compound  space group  functional  result
Ra3Se7Th  No. 44  r2SCAN+rVV10  shortest Se–Se distance 2.39 Å; closest Th–Se contact distance 2.96 Å; closest Ra–Se contact distance 3.34 Å
Hf3Ru2Zn  No. 123  r²SCAN  hafnium 5d density of states at the Fermi energy per eV per hafnium atom 0.15; ruthenium 4d density of states at the Fermi energy per eV per ruthenium atom 0.085; zinc 3d density of states at the Fermi energy per eV per zinc atom 0.004
hambergite (BBe2HO4)  -  r²SCAN  √⟨u_a²⟩ of B at 298 K 0.059 Å; rms displacement of B along the b axis at 298 K 0.074 Å; u_rms,∥c(B, 298 K) 0.071 Å; √⟨u_a²⟩ of O at 298 K 0.069 Å; rms displacement of O along the b axis at 298 K 0.084 Å; u_rms,∥c(O, 298 K) 0.081 Å
Ti2Ni9Pt  P4/mmm  r²SCAN  interband part of Im ε(ω) at a photon energy of 3 eV 19; interband part of Im ε(ω) at a photon energy of 5 eV 7.2